Compound, Space group, Case, Functional, Result
Ag4SiO4, P42/n, O-site C (C_{O}), hybrid DFT (HSE06), (2+/+) CTL above the VBM 0.26 eV; (2+/+) CTL below the CBM 1.59 eV; (+/0) CTL above the VBM 0.54 eV; (+/0) CTL below the CBM 1.31 eV; (0/-) CTL above the VBM 1.31 eV; (0/-) CTL below the CBM 0.54 eV
Mg2Si2As3P, C2, interstitial H, hybrid DFT (HSE06), (+/-) CTL above the VBM 1.25 eV; (+/-) CTL below the CBM 0.58 eV